[r2SCAN] intermetallic NaCa₄Mg₄In (space group P4/m): mean atomic volume = 30 Å3/atom
[PET-MAD, harmonic, on a structure that the potential relaxed and DFT didn't] sodium rhodium arsenide NaRh₂As₂ (space group I4/mmm), element: Na: √⟨u²⟩ per Cartesian direction for Na at T = 298 K (machine-learned force field) = 0.172 angstrom
[HSEsol] lithium hexafluoroplumbate (space group P4₂/mnm): theoretical E_gap = 5.7 eV
[r2SCAN+rVV10] lead metavanadate (space group C2/m): mass per unit volume = 5.45 g cm⁻³, decomposition energy ΔEd (compound minus competing phases) = 12 meV atom⁻¹, cohesive energy (E_coh) = 5.67 eV/atom [expt.: PbV2O6 (Pnma): density = 5.88 g/cm³]
[PBEsol] Li₂ICl (space group P4/mmm): mean atomic volume = 22 Å3/atom
[TPSS] rock-salt calcium telluride, -3% equibiaxial strain in (111): E_strain = 13.44 meV atom⁻¹, half-trace of the in-plane stress tensor (compression negative) = -2.205 GPa
[r2SCAN] promethium copper silicide PmCuSi (space group P6₃/mmc): ΔHf = -0.7 eV/atom
[r2SCAN+rVV10] uranyl metavanadate (space group C2/m): mass per unit volume = 5.55 g cm⁻³, decomposition energy ΔEd (compound minus competing phases) = 39 meV atom⁻¹, cohesive energy (E_coh) = 6.25 eV/atom [expt.: UV2O8 (orthorhombic, Pnma): density = 4.43 g/cm³ (experimental density)]